First-principles data

At the r2SCAN+U, scaled to measurement level, SrMgSn2O6 (R-3, no. 148) shows a r²SCAN+U emission energy Eem of Mn²⁺ of 2.02 eV.

According to r2SCAN+U, scaled to measurement, Mg2ZnO3 (Immm, no. 71) has a r²SCAN+U emission energy Eem of Mn²⁺ of 1.71 eV.